First-principles data

According to r2SCAN, the (0 1 1) facet of TiW4C5 [Amm2, no. 38] has a surface energy of 3.3 J/m2.